Computed values

an Os(0001)/LiCl(110) stack was studied in r2SCAN+rVV10 (remark: this method failed a lab check: a work of adhesion's change between two substrates), where its work of separation equals 0.640 J/m², its work of adhesion (limited to the metal's work of cohesion) equals 0.636 J/m² and its wetting angle θ equals 146 deg.